Simulation summary

monoclinic Sn2S3Se (Pm) by PBE+D3(BJ) -> cell volume 281.0 Å³, number of atoms in the cell 12
monoclinic Ba2BePaS5 (P21) by r²SCAN+rVV10 -> cell volume (36 atoms) 936.0 Å³, volume per atom 26.00 Å³
orthorhombic PbO2 (Pnma) by r2SCAN -> cell volume (12 atoms) 160.0 Å³
rhombohedral Fe2Co3 (R-3m) by MEAM (force field) (remark: not the ground state) -> cell volume (hexagonal axes) 170.2 Å³, number of atoms in the cell 15
tetragonal Co2CuAl2 (I4/mmm) by SevenNet-l3i5 (machine-learned potential) -> cell volume 123.9 Å³, number of formula units Z 2
rhombohedral Pd3NiSn2Sb6 (R-3) by PET-MAD-S 1.6 (machine-learned potential) -> cell volume (hexagonal axes) 814.0 Å³, number of atoms in the cell 36
orthorhombic BaZnF4 (Cmc21) by r2SCAN -> cell volume 355.7 Å³, number of formula units Z 4
monoclinic PbU2O4Cl4 (P2/m) by r²SCAN+rVV10 -> cell volume (Z = 2) 508.4 Å³
V2CuSi (P4/mmm) by LDA -> cell volume 47.77 Å³, number of formula units Z 1, volume per atom 11.94 Å³
tetragonal Ta8W (I4/mmm) by r2SCAN -> cell volume 319.9 Å³, number of atoms in the cell 18, volume per atom 17.77 Å³
rhombohedral LaY3Rh3PtSbTe3 (R3m) by r²SCAN+rVV10 -> cell volume (hexagonal axes) 851.0 Å³, number of formula units Z 3
tetragonal Sr2ScTaO6 (P4/mmm) by MACE-MPA-0 (machine-learned potential) -> cell volume 137.2 Å³, number of atoms in the cell 10